Calculated properties

LDA run on CoMn (P3m1), -2.4% biaxial strain in the (10-10) plane finished: density of states within about 0.2 eV of the Fermi level = 1.614 states/eV per atom, mean Fermi velocity = 2.165 10⁵ m/s, spin polarisation near the Fermi level = -3.41 %, largest spin moment on one atom = 0.460 μB